Mg2Ir5BeB2 (P4/mbm) by r2SCAN -> L* value 71, color coordinate a* 6, yellowness (b*) 3, metric chroma C*ab 7
HfY4Zn5 (P4/mmm, #123) by r2SCAN -> enthalpy of formation -0.3 eV atom⁻¹
CoFeInTi (F-43m, #216) by PBEsol -> enthalpy of formation -0.2 eV atom⁻¹
P4/mmm Sr2Nb5O9(001) on Fm-3m NiSi2(110) by r2SCAN+rVV10 -> interface separation energy 1.28 J/m^2, shortest film–substrate distance 3.04 Å, contact potential across the interface -3.12 eV